Simulation summary

Calculations on NH4NaPO3F·H2O (space group Pc) with r²SCAN+rVV10 and r²SCAN (remark: signs depend on the cell's orientation) yield a piezo coefficient d31 of -0.9 pC/N, a piezo coefficient d32 of 1.2 pC/N, a piezo coefficient d33 of 0.1 pC/N and a piezo coefficient d35 of -10.5 pC/N. Calculations on VBa3S5 (space group Pnma) with r²SCAN+rVV10 yield a Ba phonon band center of 83 cm^-1, a V phonon band center of 292 cm^-1 and a S phonon band center of 203 cm^-1. With r²SCAN+D3(BJ), we obtain for RhAlCl6 (space group C2) a lowest Γ-point phonon frequency excluding acoustic modes (imaginary reported as negative) of 122.8 cm^-1. With r²SCAN+rVV10, we obtain for C4H14MgN2O10P2 (space group P21) a G of 17.4 GPa, a Young's modulus of 44.5 GPa, a Poisson's ratio ν of 0.28, a mass density of 1.99 g cm⁻³, a bulk modulus of 32.4 GPa and a universal anisotropy index A^U of 0.39. With DFT (r2SCAN), we obtain for Sc5Ir6Sn (space group Immm) a formation energy from the elements of -1.0 eV/atom. Calculations on RhTi4C2Se (space group P-6m2) with DFT (r2SCAN) yield an absorptive part of the interband relative permittivity at 0.5 eV of 70, an absorptive part of the interband relative permittivity at 0.75 eV of 43, an absorptive part of the interband relative permittivity at 1 eV of 37, an absorptive part of the interband relative permittivity at 1.25 eV of 34, an absorptive part of the interband relative permittivity at 1.5 eV of 21 and an absorptive part of the interband relative permittivity at 2 eV of 17. Calculations on n-type carriers in sodalite-type Al6Ca4O13 with HSE06 with spin–orbit coupling yield a S at carrier concentration 1e+18 cm⁻³ and T = 600 K of -488 μV/K, a S at carrier concentration 1e+19 cm⁻³ and T = 600 K of -292 μV/K and a S at carrier concentration 1e+20 cm⁻³ and T = 600 K of -120 μV/K. Calculations on Np3FeK4O12 (space group Im-3m) with hybrid DFT (HSE06) yield a computed band gap E_g of 1.8 eV.